DFT results

YMg4Rh [#51] | DFT (r2SCAN) | bare conduction-electron plasma energy E_p: 3.71 eV | minimum Drude plasma frequency over polarization directions: 2.64 eV | lowest bulk plasmon energy: 11.00 eV | plasmonic figure of merit −ε′/ε″ at 633 nm: 0.61 | total solar absorptance of an opaque surface: 34 % | light transmittance τ_v of a 10 nm layer: 33 %
SrPu2Se4 [#63] | r²SCAN+rVV10 | E_hull: 49 meV atom⁻¹ | energy of cohesion: 4.90 eV/atom | volumetric mass density: 7.26 g/cc | spin-orbit-corrected formation energy per atom: -1.993 eV/atom
ZnSiAsP [#9], point defect V_{Si} | hybrid DFT (HSE06) | (-3/-4) charge transition level above the VBM: 1.76 eV | (-3/-4) charge transition level below the CBM: 0.05 eV
AgCuSnTe3 [#11] | hybrid DFT (HSE06) | density of states within about 0.4 eV of the Fermi energy: 0.361 states/eV per atom
trigonal Se [P3121], +4.5% biaxial strain in the (0001) plane, other dimensions held | r²SCAN+D3(BJ) | mean nearest-neighbour distance: 2.377 Å | d_min(Se–first shell): 2.377 Å | maximum first-shell Se–neighbour separation r_max: 2.377 Å
Mg4Nb2O9 [#165] | DFT (r2SCAN) | electron self-trapping energy: 0.58 eV | energy of the self-trapped electron level below the conduction band edge: 1.71 eV | depth of the small electron polaron state localised on niobium: 1.71 eV
RbBr (100) (Fm-3m)/FeSi (100) (P2_13) | r²SCAN+rVV10 with HSE06 band edges | barrier height for holes going from RbBr to FeSi: -3.05 eV | barrier height for electrons going from FeSi to RbBr: 0.854 eV
antimony telluride iodide (SbTeI) [#12] | r²SCAN+rVV10 | bulk-to-shear modulus ratio: 2.03 | longitudinal sound velocity: 2.41 km s⁻¹ | shear sound velocity: 1.31 km s⁻¹ | average sound velocity: 1.47 km s⁻¹ | Debye temperature θ_D: 133 K | minimum lattice contribution to the thermal conductivity: 0.26 W m-1 K-1
AgB3O5 [Pna21], holes | r²SCAN + spin-orbit coupling (remark: The holes are so heavy that they may hop rather than move in bands, which the calculation assumes) | Seebeck coefficient at 600 K and a carrier concentration of 1e+18 cm⁻³: 826 μV K⁻¹ | Seebeck coefficient at 600 K and a carrier concentration of 1e+19 cm⁻³: 627 μV K⁻¹ | Seebeck coefficient at 600 K and a carrier concentration of 1e+20 cm⁻³: 429 μV K⁻¹ | Seebeck coefficient at 600 K and a carrier concentration of 1e+21 cm⁻³: 229 μV K⁻¹
Bi7Fe3Ti3O21 [#8] | r²SCAN+U | CBM effective mass: 5.50 m₀
Cs2ThI2Br4 [#139] | r²SCAN+rVV10 | magnitude of e²qQ/h at the Th site: 1030 MHz | highest-frequency Th NQR line: 309 MHz | main component V_zz of the EFG tensor at I: 5.66 ×10²¹ V/m² | I-site field-gradient asymmetry parameter: 0.00 | magnitude of e²qQ/h at the I site: 94.1 MHz | highest-frequency I NQR line: 28.2 MHz
double perovskite Sr2FeIrO6 [#12] | r²SCAN+U | DOS at the Fermi level: 0.23 per eV per atom
NaBe2InF8 [#12] | DFT (r2SCAN) | main component V_zz of the EFG tensor at Na: -2.13 ×10²¹ V/m² | Na-site field-gradient asymmetry parameter: 0.17 | magnitude of e²qQ/h at the Na site: 5.35 MHz | highest-frequency Na NQR line: 2.69 MHz | main component V_zz of the EFG tensor at Be: -0.46 ×10²¹ V/m² | Be-site field-gradient asymmetry parameter: 0.18
RhPdP [Pnma] | DFT (r2SCAN) | real relative permittivity (n² − k²) at 633 nm: 3.2 | imaginary relative permittivity (2nk) at 633 nm: 20
Ni3ZnSi2 [#191] | DFT (r2SCAN) | Ni 3d partial density of states at the Fermi level per eV per Ni atom: 0.61 | Zn 3d partial density of states at the Fermi level per eV per Zn atom: 0.003 | Si 3p partial density of states at the Fermi level per eV per Si atom: 0.35
Cu6MgGe [#38] | hybrid DFT (HSE06) (remark: doubtful: it includes the strain energy of another functional's geometry) | ΔE relative to the P4/mmm configuration: 5.177 meV atom⁻¹